DFT results

* CaMnCuC (No. 129): r2SCAN energy above the ground-state hull 152 meV per atom, cohesive energy E_c 4.24 eV per atom, Fermi-level density of states 0.35 per eV per atom, γ_band 3.28 mJ/(mol K²), mass density 4.79 g cm⁻³